Computed values

Compound, Symmetry, Theory, Result
KNa2NiO2, No. 14, r²SCAN, E above hull 21 meV atom⁻¹; crystal binding energy relative to isolated atoms 3.44 eV atom⁻¹; calculated density 2.96 g/cm³
Cs3CaGe2Cl9, P-3m1, r2SCAN+rVV10, E above hull 28 meV atom⁻¹; crystal binding energy relative to isolated atoms 3.57 eV atom⁻¹; calculated density 3.37 g/cm³
TiVO4, Pm, r2SCAN+U, E above hull 28 meV atom⁻¹; calculated density 3.99 g/cm³
C18H12N2NiS2, No. 14, r2SCAN+rVV10, E above hull 180 meV atom⁻¹; crystal binding energy relative to isolated atoms 5.36 eV atom⁻¹; calculated density 1.86 g/cm³
K2GeBr2Cl2, No. 139, r2SCAN+rVV10, E above hull 40 meV atom⁻¹; crystal binding energy relative to isolated atoms 3.18 eV atom⁻¹; calculated density 2.93 g/cm³
Pb4RhSb3O13, R3m, r²SCAN, E above hull 0.0 meV atom⁻¹; crystal binding energy relative to isolated atoms 4.36 eV atom⁻¹; calculated density 8.60 g/cm³; SOC-corrected formation energy -1.377 eV atom⁻¹
CsRbGeSe2S, C2/m, r2SCAN+rVV10, E above hull 1 meV atom⁻¹; crystal binding energy relative to isolated atoms 3.44 eV atom⁻¹; calculated density 3.90 g/cm³
Ba2GeS5, Cm, r2SCAN+rVV10, E above hull 88 meV atom⁻¹; crystal binding energy relative to isolated atoms 4.42 eV atom⁻¹; calculated density 3.89 g/cm³
CsKCd2Cl6, No. 63, r2SCAN+rVV10, E above hull 68 meV atom⁻¹; crystal binding energy relative to isolated atoms 3.00 eV atom⁻¹; calculated density 3.78 g/cm³
C14H8Cl2FeN5S2, No. 2, r2SCAN+rVV10, E above hull 272 meV atom⁻¹; crystal binding energy relative to isolated atoms 5.18 eV atom⁻¹; calculated density 1.78 g/cm³
AgCoRuF6, No. 163, r2SCAN+U, E above hull 56 meV atom⁻¹; calculated density 4.93 g/cm³
Mn5CrO8, C2/m, r2SCAN+U, E above hull 12 meV atom⁻¹; calculated density 4.85 g/cm³
USI3, No. 74, r2SCAN+rVV10, E above hull 92 meV atom⁻¹; crystal binding energy relative to isolated atoms 3.68 eV atom⁻¹; calculated density 5.33 g/cm³; SOC-corrected formation energy -1.014 eV atom⁻¹
Ba2GdTaO6, No. 225, r²SCAN, E above hull 0.0 meV atom⁻¹; crystal binding energy relative to isolated atoms 6.73 eV atom⁻¹; calculated density 7.61 g/cm³; SOC-corrected formation energy -3.420 eV atom⁻¹
Ca5Cr3O13, P1, r2SCAN+U, E above hull 37 meV atom⁻¹; calculated density 3.31 g/cm³
Mg2CoWO6, No. 14, r2SCAN+U, E above hull 72 meV atom⁻¹; calculated density 6.23 g/cm³